Calculated properties

Ba(VO)₂(AsO₄)₂ in No. 9 was studied in r²SCAN+U (remark: the magnetic order is undecided), where its largest atomic magnetic moment equals 0.72 μ_B, its magnetisation μ_0M equals 0.00 T and its energy by which FM order is favored over the best competing order equals -1 meV per magnetic atom.
Within r²SCAN, MoNi₂Ir in No. 119 is found to have a number of 4d electrons per molybdenum atom in filled states of 5.3, a Mo 4d-band center vs. E_F (occupied states) of -3.46 eV, a number of 3d electrons per nickel atom in filled states of 8.8, a Ni 3d-band center vs. E_F (occupied states) of -2.10 eV, a number of 5d electrons per iridium atom in filled states of 7.9 and an Ir 5d-band center vs. E_F (occupied states) of -3.76 eV.
ZrNb₄ in No. 12 was studied in r²SCAN, where its Debye characteristic temperature from elastic data equals 202.7 K.
weberite-type La₃TaO₇ was studied in r²SCAN, where its energy above hull (E_hull) equals 0.0 meV atom⁻¹, its cohesion energy equals 7.25 eV atom⁻¹, its density equals 7.14 g/cc and its formation energy per atom including spin-orbit coupling equals -3.646 eV atom⁻¹.
TiB in Pnma was studied in r²SCAN, where its intraband plasma frequency Ω_p equals 4.5 eV, its Fermi-surface rms of the electron group velocity equals 0.42 ×10⁶ m/s, its total density of states at E_F (spin up + spin down) equals 0.45 per eV per atom, its λ equals 0.29, its transport electron-phonon coupling constant equals 0.34 and its phonon energy ħω where cumulative λ_tr(ω) reaches λ_tr/2 equals 34 meV.
beta-lithium sulfate was studied in r²SCAN shifted to the HSE06 gap, where its lowest photon energy with direct absorption coefficient α_dir ≥ 1 μm⁻¹ equals 9.15 eV, its calculated onset energy in excess of the band gap E_g equals 1.00 eV, its lowest photon energy with direct absorption coefficient α_dir ≥ 10 μm⁻¹ equals 9.96 eV, its absorption coefficient at 589 nm from direct transitions equals 0.00 per μm and its ideal solar cell efficiency η (thickness L = 0.5 μm, direct absorption) equals 0.0 %.
Within HSE, BaGd₂ZnO₅ in No. 62 (on the r2SCAN+D4 structure) (remark: on the structure from r²SCAN+D4) is found to have a high-frequency dielectric constant of 4.11.
Within HSE, CdTeO4 in Pbcn is found to have a calculated E_gap of 2.80 eV.
TiNbSbO₆ in No. 2 was studied in r²SCAN (remark: without LO-TO splitting), where its highest Γ-point phonon frequency equals 882 cm⁻¹.
Within r²SCAN, La₅CoRe₃O₁₆ in No. 2 is found to have a mean local plus induced spin moment per Co atom of 2.84 μ_B.
Sr₂Ru₂P₂N in No. 12 was studied in r²SCAN, where its Drude plasma energy ħΩ_p equals 3.13 eV, its root-mean-square Fermi velocity equals 4.02 ×10⁵ m/s, its electrical resistivity times electron MFP equals 21.6 ×10⁻¹⁶ Ω m², its minimum unscreened plasma frequency equals 1.84 eV, its maximum plasma energy ħω_p equals 3.66 eV and its ρλ product along the best axis equals 15.7 ×10⁻¹⁶ Ω m².
Mg₂AsI in No. 160 was studied in MACE-MPA-0 (machine-learned potential), where its formation energy per atom equals -0.72 eV atom⁻¹.
Within r²SCAN, the 119Sn Mössbauer spectrum of V6RhSn in Pm-3 is found to have a chemical isomer shift of tin relative to SnO₂ or CaSnO₃ of 1.50 mm/s, a nuclear quadrupole splitting of Sn of -0.03 mm/s, a principal component of the electric field gradient at the tin site of 0.32 ×10²¹ V/m² and an asymmetry parameter of the electric field gradient at Sn of 0.00.
Within GGA-PBEsol, the neutral Ba self-interstitial (Baᵢ) in cubic barium fluoride in No. 225 (24-atom cell, Ba-rich) is found to have an energy of formation of 3.29 eV.
Mg₂Zn₃Ga₂ in No. 12 was studied in r²SCAN, where its elastic stiffness C11 equals 119 GPa, its elastic stiffness C12 equals 31.2 GPa, its elastic stiffness C13 equals 47.2 GPa, its elastic stiffness C22 equals 127 GPa, its elastic stiffness C23 equals 38.5 GPa and its elastic stiffness C33 equals 99.5 GPa.
Sr₃Mg₂Ga₉ in No. 71 was studied in r²SCAN, where its DOS(E_F) equals 0.33 per eV per atom.
Within r²SCAN with HSE06 band edges, a missing O atom (v_O) in Fr₂ZrW₃O₁₂ in No. 5 (site 4c at 0.13 0.69 0.69) (remark: further charges may be stable) is found to have a 300 K emission peak width (FWHM) for capture of a VBM hole by the +1 charge state of 0.68 eV.
ErVF₆ in No. 225 was studied in r²SCAN+U shifted to the HSE06 gap (remark: 4f levels left out), where its static refractive index n(0) equals 1.42, its high-frequency dielectric constant equals 2.01, its RI at 589 nm equals 1.43, its Abbe number V_d equals 65, its lowest photon energy with direct absorption coefficient α_dir ≥ 1 μm⁻¹ equals 3.77 eV and its calculated onset energy in excess of the band gap E_g equals 0.24 eV.
Within vdW-DF-cx, MgSi in No. 62 is found to have a formation energy per atom of -0.07 eV atom⁻¹.
HfP₂S₆ in No. 146 (at 300 K) was studied in r²SCAN+rVV10, where its phonon thermal conductivity (κ_ph) equals 5.5 W/m·K, its lattice thermal conductivity without isotope scattering equals 5.5 W/m·K, its phonon thermal conductivity for a grain size of 100 nm equals 3.0 W/m·K, its lattice thermal diffusivity equals 3.7 mm²/s, its isochoric volumetric heat capacity equals 1.50 MJ/(m³ K) and its heat-capacity-weighted phonon–phonon linewidth in per cent of frequency equals 1.0.
YMgIn in P-62m was studied in r²SCAN, where its principal component of the electric field gradient at the yttrium site equals -5.75 ×10²¹ V/m², its asymmetry parameter of the electric field gradient at Y equals 0.98, its principal component of the electric field gradient at the magnesium site equals 0.23 ×10²¹ V/m², its asymmetry parameter of the electric field gradient at Mg equals 0.44, its magnitude of C_Q(Mg) equals 1.10 MHz and its highest Mg NQR frequency equals 0.319 MHz.
Sr₂Pd₃ZnGa₄ in No. 115 was studied in r²SCAN, where its wavelength at the reflectance minimum equals 620 nm and its reflectance at the dip equals 66 %.
BaCa₄Cd in No. 123 (-1.5% biaxial strain in the (001) plane) was studied in GGA-PBEsol, where its minimum optical phonon frequency ω_min at the Γ point (imaginary modes negative) equals 35.61 cm⁻¹.
Within r²SCAN, Cd₂Au₃Si in No. 166 is found to have a minimum optical phonon frequency ω_min at the Γ point (imaginary modes negative) of -54.59 cm⁻¹.
Within r²SCAN with hybrid band edges, the amorphous Ca₂Sc₂O₅/SiGe interface (remark: a learned potential made the glass; this method failed its lab check) is found to have an electron tunneling barrier of 2.168 eV and a hole tunneling barrier of 2.602 eV.
MnFeNb₄O₁₂ in No. 4 was studied in r²SCAN+U, where its linear pressure coefficient of E_g equals -34.0 meV/GPa, its calculated ∂E_g/∂(ln V) equals 5.13 eV, its d ln M/d ln V equals 0.06 and its hydrostatic bulk modulus equals 151 GPa.
Within mBEEF, Mg2SeS in P-4m2 (-2% uniaxial strain along [100]) is found to have an average electron effective mass of 0.30 m0.
C₂H₉N₄O₄Sb in No. 9 was studied in SevenNet-0+D3(BJ) (machine-learned potential), where its V/N equals 9.3 Å³ per atom.
YAgTe₂ in No. 113 was studied in r²SCAN+rVV10, where its elastic stiffness C11 equals 69.6 GPa, its elastic stiffness C12 equals 34.1 GPa, its elastic stiffness C13 equals 38.4 GPa, its elastic stiffness C33 equals 63.9 GPa, its elastic stiffness C44 equals 26.9 GPa and its elastic stiffness C66 equals 38.7 GPa.
ThMn₃Ni₂ in No. 191 was studied in r²SCAN, where its density equals 8.79 g/cc, its energy relative to the most stable decomposition products equals 1 meV atom⁻¹, its cohesion energy equals 4.38 eV atom⁻¹ and its N(E_F) equals 0.79 per eV per atom.
La₂TeSeO₆F₂ in No. 1 was studied in r²SCAN, where its average high-frequency dielectric constant equals 2.965 and its orientationally averaged refractive index in the long-wavelength limit equals 1.722.
YFeRu in No. 74 was studied in r²SCAN, where its magnitude of C_Q(Ru) equals 71.1 MHz and its highest Ru NQR frequency equals 21.3 MHz.